Formula & Symmetry & System & Theory & Remark & Result \\
\hline
orthorhombic YNiGe$_{2}$ & #71 & - & r²SCAN & - & theoretical energy band gap 0.00 eV \\
trigonal SrLaAu$_{2}$P$_{2}$ & #164 & on the lattice of SrLaPt2P2 & PBEsol & - & lowest zone-center optical phonon frequency (negative if imaginary) 51.60 cm⁻¹ \\
Pb2Sn2S3Te & P-1 & (100) surface, 13.8 Å film & HSE06 & doubtful: the cells may differ in a second way, such as a distortion that only some of them made, so their differences needn't come from the stated change & conduction band minimum below the vacuum level 3.98 eV \\
Zn2Sb2O7 & C2/c & - & HSE06 & - & theoretical energy band gap 3.40 eV \\